First-principles data

[r2SCAN+rVV10] monoclinic Ba2 Te6 Y3 (No. 12): unit cell volume (Z = 2) = 815.8 Å³
[r²SCAN] tetragonal P2 Si1 Sn1 (No. 122): unit cell volume = 347.2 Å³, number of formula units Z = 4
[GGA-PBEsol] monoclinic Al1 In1 N3 Y1 (No. 12): unit cell volume (24 atoms) = 288.1 Å³
[r²SCAN] rhombohedral Bi1 S2 Tl1 (No. 166): unit cell volume (hexagonal axes, Z = 3) = 326.9 Å³
[GGA-PBEsol] hexagonal Se1 Ti1 (No. 194): unit cell volume = 65.91 Å³, number of formula units Z = 2
[MACE-MPA-0 (machine-learned potential)] tetragonal Cs1 P1 Sn1 (No. 129): unit cell volume = 265.5 Å³, number of formula units Z = 2
[r²SCAN] SrAl2(PO4)2F2 (P212121): unit cell volume (60 atoms) = 685.2 Å³, volume per atom = 11.42 Å³
[r²SCAN] tetragonal Ge3 W4 (No. 139): unit cell volume (Z = 2) = 233.2 Å³
[DFT-LDA] InAl2N3 (Cmc21): unit cell volume (24 atoms) = 278.4 Å³, volume per atom = 11.60 Å³
[r²SCAN] trigonal B5 Li3 Mg1 (No. 164): unit cell volume (Z = 2) = 201.2 Å³
[GGA-PBEsol] monoclinic C1 Hf2 N3 Ti6 (No. 12): unit cell volume (Z = 2) = 312.5 Å³
[GGA-PBE] trigonal Ge1 S6 Sr1 Te1 (No. 163): unit cell volume (Z = 2) = 461.7 Å³, volume per atom = 25.65 Å³
[PET-OMat-S (machine-learned potential)] BiIn2GaSe6 (R3): unit cell volume (hexagonal axes) = 806.1 Å³, number of formula units Z = 3, volume per atom = 26.87 Å³
[r2SCAN+rVV10] tetragonal Fr4 Se4 U1 (No. 121): unit cell volume = 822.6 Å³, number of formula units Z = 2
[vdW-DF-cx] willemite-II Si3N4 (I-43d): unit cell volume = 273.4 Å³, number of atoms in the cell = 28
[LAK] tetragonal Co3 Fe2 Pt3 (No. 99): unit cell volume = 109.2 Å³, number of atoms in the cell = 8
[MACE-MPA-0 (machine-learned potential)] cubic Mg3 Sb2 (No. 224): unit cell volume = 299.5 Å³, number of atoms in the cell = 10
[Stillinger-Weber (force field)] CdZn3Se4 (Pm): unit cell volume = 191.3 Å³, number of atoms in the cell = 8, volume per atom = 23.91 Å³
[r²SCAN] trigonal Al6 O1 Zr10 (No. 162): unit cell volume = 329.6 Å³, number of formula units Z = 1
[revPBE+D3] monoclinic Cd1 Cu1 O6 Se2 (No. 14): unit cell volume (40 atoms) = 572.8 Å³, volume per atom = 14.32 Å³
[GGA-PBEsol] orthorhombic Mg2 S3 Te1 Zn2 (No. 38): unit cell volume = 368.7 Å³, number of formula units Z = 2, volume per atom = 23.04 Å³
[PBE+U] hexagonal Ag1 Eu5 Sn3 (No. 193): unit cell volume (18 atoms) = 607.3 Å³
[r2SCAN+rVV10] monoclinic Br12 Se2 W3 (No. 12): unit cell volume = 986.7 Å³, number of formula units Z = 2
[r²SCAN] triclinic Bi2 O7 Si2 (No. 2): unit cell volume (Z = 2) = 320.8 Å³
[r2SCAN-L] hexagonal Pd5 Pt1 (No. 189): unit cell volume (6 atoms) = 92.38 Å³, volume per atom = 15.40 Å³
[HSE] α-VIr (No. 65): unit cell volume = 107.4 Å³, number of formula units Z = 4
[GGA-PBE] cubic Hg1 Y1 (No. 221): unit cell volume (Z = 1) = 51.82 Å³
[r2SCAN+SOC] orthorhombic Al3 As2 P1 (No. 36): unit cell volume (Z = 4) = 529.7 Å³, volume per atom = 22.07 Å³
[HSE] MoIrRh3Ni3 (P-4m2): unit cell volume (8 atoms) = 101.5 Å³
[r²SCAN] BaMnTaN3 (I4mm): unit cell volume (12 atoms) = 187.2 Å³, volume per atom = 15.60 Å³
[r²SCAN] tetragonal Cd1 Hg2 Mg1 Te4 (No. 121): unit cell volume = 559.7 Å³, number of formula units Z = 2
[GGA-PBEsol] tetragonal ordered Ba0.5Sr0.5TaNS2 (No. 107): unit cell volume (20 atoms) = 390.7 Å³, volume per atom = 19.54 Å³